* Mg4CuAg3Sb4 [P-43m]: r²SCAN net moment 0.0 μB per atom